Simulation summary

ZrAgRbSeS₂ in No. 11
functional: r²SCAN+rVV10
volume of the conventional unit cell (Z = 2): 299.0 Å³

TiBi in Pm-3m
functional: rMS-RPBEl
volume of the conventional unit cell (Z = 1): 43.11 Å³